DFT results

Within r²SCAN, the (001) facet of MgCd3S4 (P-4m2, #115) is found to have a surface energy of 0.6 J/m2.

MnFeCo2Si2 (Pmc21, #26) (1 + 1 superlattice) was studied in PET-OMat-S (machine-learned potential), where its VRH shear modulus G equals 84.81 GPa, its modulus of elasticity (Hill average) equals 216.7 GPa, its highest Γ-point phonon frequency of the simulation cell equals 447.8 1/cm, its VRH Poisson's ratio equals 0.277, its longitudinal acoustic velocity (polycrystalline average) equals 6.357 km/s and its transverse sound velocity vt of the polycrystalline aggregate equals 3.528 km/s.

Within r²SCAN+SOC, Mg(IO3)2·4H2O (P21/c, #14) is found to have a SOC-induced valence-band spin splitting of 0.00 meV, a valence-band spin-splitting coefficient α of 0.00 eV Å, a spin splitting of the conduction band of 0.00 meV and a spin-splitting parameter α of the conduction band of 0.00 eV Å.

KSc4B6O2 (P-3m1, #164) was studied in r²SCAN, where its mean atomic volume equals 11 Å³/atom.

LuScO3 (P63cm) was studied in PBE0, of the electrons alone, at long wavelengths, where its optical anisotropy Δn equals 0.042 and its n equals 1.937.

Within r²SCAN+U, KCoO2 (P4/nmm, #129) is found to have an average vibrational frequency of the potassium atoms of 142 1/cm, an average vibrational frequency of the cobalt atoms of 261 1/cm and an average vibrational frequency of the oxygen atoms of 390 1/cm.

HfZr2PdNi3Sb4 (Pm, #6) (-0.8% biaxial strain in the (001) plane) was studied in PBEsol, where its mean atomic volume equals 19 Å³/atom.

Mg3TaRh4 (R-3m, #166) was studied in r²SCAN, where its average Bader volume of Mg equals 5.1 Å^3, its average Bader volume of Ta equals 13.4 Å^3 and its average Bader volume of Rh equals 22.8 Å^3.